First-principles data

| Compound | Space group | Functional | Free path beyond which half of the heat is carried at 300 K by the Boltzmann equation in r2SCAN+U [nm] | Share of the heat-carrying phonons' scattering that is by four-phonon collisions at 300 K by the Boltzmann equation in r2SCAN+U [%] |
|---|---|---|---|---|
| Ni3Mo2O8(TeO3) | C2/m | r²SCAN+U | 45.7 | 4.9 |
| Co3Mn7O11 | P1 | r²SCAN+U | 27.4 | 6.8 |
| ZnNiP2O7 | P21/c | r²SCAN+U | 33.0 | 10.0 |
| MgV4O10 | P-1 | r²SCAN+U | 48.3 | 4.7 |